When Sr$_2$Co$_2$O$_5$ [#123] is calculated with DFT-PBEsol (remark: doubtful), the volume of the unit cell (9 atoms) is 106.5 Å³.
We ran MACE-MPA-0 (machine-learned potential) on NaTbSe$_2$ [#166] and found that its volume of the unit cell (hexagonal axes, Z = 3) is 316.9 Å³ and its volume per atom is 26.41 Å³.
When Lu$_2$IrPd [#38] is calculated with DFT-r2SCAN, the volume of the unit cell (8 atoms) is 162.2 Å³ and the volume per atom is 20.27 Å³.
When Tl$_3$BrF$_2$ [#11] is calculated with r²SCAN+rVV10, the unit cell volume (Z = 2) is 308.4 Å³ and the volume per atom is 25.70 Å³.
We ran r²SCANh on Ga$_7$Nb$_8$BO$_{32}$ [#8] and found that its cell volume V (96 atoms) is 1160 Å³.
We ran r²SCAN+U on NaCoF$_4$ [#14] and found that its volume of the unit cell (12 atoms) is 143.2 Å³.
We ran DFT-r2SCAN on InCm$_2$SbO$_7$ [#74] and found that its unit cell volume is 597.5 Å³ and its number of atoms in the cell is 44.
We ran MS1 on Pb$_2$OFI [#67] and found that its conventional cell volume is 488.9 Å³ and its number of formula units Z is 4.